First-principles data

We ran LAK on trigonal BaMgO₂ [P3₁21] (remark: doubtful: it includes the strain energy of another functional's geometry) and found that its formation energy per atom is -2.87 eV/atom.
When trigonal PdSnF₆ [P3̄1c] is calculated with r2SCAN meta-GGA, the formation energy per atom is -2.22 eV/atom.
When tetragonal Ca₂Ag₃Ga₄Al [P4̄m2] is calculated with r2SCAN meta-GGA, the formation energy per atom is -0.33 eV/atom.
We ran DFT-LDA on rhombohedral CaBi₂S₄ [R3̄m] and found that its formation energy per atom is -1.12 eV/atom.
When rhombohedral Ca₂TaZrO₆ [R3] is calculated with DFT (PBEsol), the formation energy per atom is -3.12 eV/atom.
When RhTaMoO7 [Cc] is calculated with r2SCAN+rVV10, the formation energy per atom is -2.17 eV/atom.
When BaYPd2Al4 [Amm2] is calculated with r2SCAN meta-GGA, the formation energy per atom is -0.64 eV/atom.
When cubic perovskite AgZnF₃ is calculated with r2SCAN meta-GGA, the formation energy per atom is -2.00 eV/atom.
When cubic Ti₃Ge [Pm3̄n] is calculated with r2SCAN meta-GGA, the formation energy per atom is -0.44 eV/atom.
We ran r2SCAN meta-GGA on monoclinic MgGeSb₂O₈ [C2/m] and found that its formation energy per atom is -1.62 eV/atom.
When hexagonal ordered SrAuP₀.₅As₀.₅ [P6̄m2] is calculated with rMS-RPBEl, the formation energy per atom is -0.94 eV/atom.
We ran r2SCAN meta-GGA on monoclinic Sc₅ZrC₄ [C2/m] and found that its formation energy per atom is -0.67 eV/atom.
When In3Ga3PSb5 [Cm] is calculated with HSE06 hybrid DFT, the formation energy per atom is -0.24 eV/atom.
When orthorhombic TiInBi [Ima2] is calculated with r2SCAN meta-GGA, the formation energy per atom is -0.11 eV/atom.
We ran r2SCAN meta-GGA on orthorhombic ordered Hf₁.₅Zr₁.₅Sn [Pmmm] and found that its formation energy per atom is -0.33 eV/atom.
When orthorhombic Sr₂BiGaTe₅ [Cmc2₁] is calculated with r2SCAN+rVV10, the formation energy per atom is -1.08 eV/atom.